Simulation summary

Cu3AgLa2As4 [P-4m2, no. 115] / DFT-r2SCAN / density of states within about 0.4 eV of the Fermi energy: 0.186 states/eV per atom
Sn4Cu4La3 [I-43m, no. 217] / WC / density of states within about 0.4 eV of the Fermi energy: 0.624 states/eV per atom
Sr4YSe5 [I4/m], Te substituting for Se (next to 4 Sr and 2 Y), 1 in 15 / r2SCAN+rVV10+SOC / density of states within about 0.4 eV of the Fermi energy: 0.260 states/eV per atom
L10 AuCu [P4/mmm], Mn substituting for Cu, 1 in 16 / r2SCAN+rVV10 / density of states within about 0.4 eV of the Fermi energy: 0.282 states/eV per atom / spin polarization P close to the Fermi level: -6.14 % / total spin magnetic moment of the cell: 4.562 μB / largest on-site spin moment: 4.249 μB
Ga4Pd3Y [P4/mmm, no. 123] / optB86b-vdW / density of states within about 0.4 eV of the Fermi energy: 0.483 states/eV per atom
Ti4Sc4Si3Ge [I4mm, no. 107] / DFT-PBEsol / density of states within about 0.4 eV of the Fermi energy: 0.916 states/eV per atom / enthalpy of mixing ΔH_mix from the P4/nmm end members ScTiSi and ScTiGe: -0.140 meV atom⁻¹
Al5NiPt3 [P3m1, no. 156], Fe_Al center (site 4 of 5), 1/20 substitution / DFT-PBEsol / density of states within about 0.4 eV of the Fermi energy: 0.566 states/eV per atom / spin polarization P close to the Fermi level: -3.87 % / total spin magnetic moment of the cell: 2.993 μB / largest on-site spin moment: 2.954 μB
Pb3NBi [P63/mmc, no. 194] / mTASK / density of states within about 0.4 eV of the Fermi energy: 0.228 states/eV per atom
Mg2NiIn8 [P4/mmm] / r2SCAN+rVV10 / density of states within about 0.4 eV of the Fermi energy: 0.393 states/eV per atom
Nb9TaZr [Cm, no. 8] / DFT-PBEsol / density of states within about 0.4 eV of the Fermi energy: 1.422 states/eV per atom / enthalpy of mixing ΔH_mix from the C2/m end members Ta2Nb9 and Zr2Nb9: 6.565 meV atom⁻¹
FeCoSi [Pnma] / DFT-r2SCAN / density of states within about 0.4 eV of the Fermi energy: 0.712 states/eV per atom / spin polarization P close to the Fermi level: -50.22 % / largest on-site spin moment: 2.296 μB
Sn2TiWSe8 [C2/m, no. 12], (001) plane strained biaxially by -1% / DFT-r2SCAN (remark: doubtful: the average over energy may be far from the value at the Fermi level itself, and can even change the other way) / density of states within about 0.4 eV of the Fermi energy: 0.453 states/eV per atom